Computed values

r2SCAN+rVV10 predicts that Fr3H5Pt in P4/mbm, No. 127 has an average Bader charge of Fr of 0.79 e, an average Bader charge of Pt of -0.22 e and an average Bader charge of H of -0.43 e.
r2SCAN+U and HSE06 gives FeO24P6V3 in R3, No. 146 a maximum polar LO phonon wavenumber of 1255 cm-1.
r2SCAN+U+rVV10 shifted to the HSE06 gap predicts that Cl8Fe2Ni in C2/m, No. 12 has a refractive index n (λ → ∞) of 1.91, an optical dielectric constant of 3.64, a n at 589 nm of 2.00, a long-wavelength birefringence of 0.155, a birefringence value (Δn) at λ = 589 nm of 0.203 and an Abbe no. of 12.
r2SCAN+U predicts that CaCoMg14O16 in Pmmm, No. 47 has a distance to the convex hull of 37 meV atom⁻¹ and a crystal density of 3.74 g cm⁻³.
DFT (r2SCAN) predicts that BaInNpO6 in P-31c, No. 163 has an absolute value of eQV_zz/h at the indium nucleus of 63.8 MHz, a position of the highest-frequency peak in the indium NQR spectrum of 10.6 MHz, a zz component of the Np electric-field-gradient tensor in its principal axis system of 2.17 ×10²¹ V/m², a ηQ(Np) of 0.00, a zz component of the O electric-field-gradient tensor in its principal axis system of 2.86 ×10²¹ V/m² and a ηQ(O) of 0.87.
r2SCAN + SOC gives C18H10F12I2N2 in P-1, No. 2 a r²SCAN energy gap with spin-orbit interaction of 2.84 eV.
DFT (r2SCAN) gives Pb2SSn4Te5 in P3m1, No. 156 a theoretical smallest valence-to-conduction band gap at the same k-point of 0.377 eV.
r2SCAN+rVV10 gives Fm-3m NdSe(100) on Pnma Ca2Si(100) a d_min (film–substrate) of 2.77 Å and an interfacial dipole shift of 0.536 eV.
DFT (r2SCAN) predicts that IrNiPt in P4mm, No. 99 has a Ni 3d PDOS per atom integrated over occupied states of 8.7, an EF-referenced center of mass of the occupied Ni 3d partial DOS of -2.07 eV, an Ir 5d PDOS per atom integrated over occupied states of 7.9, an EF-referenced center of mass of the occupied Ir 5d partial DOS of -3.84 eV, a Pt 5d PDOS per atom integrated over occupied states of 9.0 and an EF-referenced center of mass of the occupied Pt 5d partial DOS of -3.82 eV.
r2SCAN+rVV10 predicts that glassy Hf0.54Ta0.38Si0.08O2.19 (remark: a learned potential made the glass) has a mass per unit volume of 8.131 g cm⁻³, a modulus of elasticity in tension of 120.937 GPa, a mean cationic coordination number ⟨CN⟩ of 5.894, an average bond length d_avg of 2.023 Å and an energy of formation from the elements of -3.375 eV atom⁻¹.
DFT (r2SCAN) gives CrGaTi2 in P4/mmm, No. 123 a Ti 3d contribution to N(EF) in states per eV per Ti atom of 0.40, a Cr 3d contribution to N(EF) in states per eV per Cr atom of 0.57, a Ga 4s contribution to N(EF) in states per eV per Ga atom of 0.008 and a Ga 4p contribution to N(EF) in states per eV per Ga atom of 0.12.
DFT (r2SCAN) predicts that MoTa3 in Pmma, No. 51 has a shortest Ta–Mo bond length of 2.73 Å and a Ta–Ta nearest-neighbor distance of 2.83 Å.